Simulation summary

r²SCAN predicts that monoclinic CaMg2Ga2N4 (Cm, no. 8) (at 300 K) has a cubic forces at classical thermal displacements percent of harmonic of 16, a four phonon percent of heat carrying phonons scattering of 5 and a tunnelling percent of conductivity of 2.
r2SCAN+U gives rhombohedral MgNiCo3O8 (R-3m, no. 166) (at 300 K) a cubic forces at classical thermal displacements percent of harmonic of 13, a four phonon percent of heat carrying phonons scattering of 3 and a tunnelling percent of conductivity of 2.
r²SCAN predicts that Na3Ca3GaP4 (P63mc) (at 300 K) has a cubic forces at classical thermal displacements percent of harmonic of 20, a four phonon percent of heat carrying phonons scattering of 7 and a tunnelling percent of conductivity of 20.
r²SCAN gives rhombohedral MgSi(BO3)2 (R-3, no. 148) (at 300 K) a cubic forces at classical thermal displacements percent of harmonic of 11, a four phonon percent of heat carrying phonons scattering of 4 and a tunnelling percent of conductivity of 1.